HISS run on rhombohedral Co₂RuSi₂ (R3m, rhombohedral) finished: magnetic moment per atom = 0.43 Bohr magnetons per atom
r²SCAN run on trigonal IrS₂ (P3̄m1, trigonal) finished: magnetic moment per atom = 0.00 Bohr magnetons per atom
r²SCAN run on orthorhombic Mg₂Pd₂H (Cmce, orthorhombic) finished: magnetic moment per atom = 0.00 Bohr magnetons per atom
r²SCAN run on tetragonal La₅Sn₃O (I4/mcm, tetragonal) finished: magnetic moment per atom = 0.11 Bohr magnetons per atom
HSEsol run on orthorhombic RuCo₂IrRh₂Al₆ (Pmm2, orthorhombic), Pmm2-type order, 17% pairs of dissimilar atoms finished: magnetic moment per atom = 0.11 Bohr magnetons per atom
r²SCAN run on monoclinic CaLaO₂(O₂) (Cm, monoclinic) (remark: the magnetic order is undecided) finished: magnetic moment per atom = 0.17 Bohr magnetons per atom
r²SCAN run on monoclinic Y₄Co₂In₅ (P2/m, monoclinic) finished: magnetic moment per atom = 0.11 Bohr magnetons per atom
HSE06 run on trigonal CaMnTeSO₈ (P3m1, trigonal) finished: magnetic moment per atom = 0.42 Bohr magnetons per atom